r²SCAN with HSE06 band edges predicts that lithium replacing cadmium in CdSbS$_2$Cl (Pnma, orthorhombic) (in the growth that favours it most) has a formation energy with Fermi level at valence band top (charge 0) of 1.31 eV and a formation energy with Fermi level at valence band top (charge -1) of 1.35 eV.

r²SCAN with HSE06 band edges predicts that fluorine replacing sulfur in Ag$_2$GeS$_3$ (Cmc2$_1$, orthorhombic) (site 8b at 0.16 0.2 0.39, in the growth that favours it most) has a formation energy with Fermi level at valence band top (charge +1) of -0.12 eV and a formation energy with Fermi level at valence band top (charge -1) of 2.39 eV.

r²SCAN with HSE06 band edges gives interstitial H in Ge5Si11 (Cm) (in the growth that favours it most) a formation energy with Fermi level at valence band top (charge +1) of 1.69 eV, a formation energy with Fermi level at valence band top (charge 0) of 2.53 eV and a formation energy with Fermi level at valence band top (charge -1) of 2.91 eV.

r²SCAN with HSE06 band edges predicts that Mn on Al's site in CaAl2SiO6 (Cc) (site 4a at 0.3 0.4 0.97, in the growth that favours it most) (remark: further charges may be stable) has a formation energy with Fermi level at valence band top (charge -1) of 5.43 eV and a formation energy with Fermi level at valence band top (charge -2) of 11.59 eV.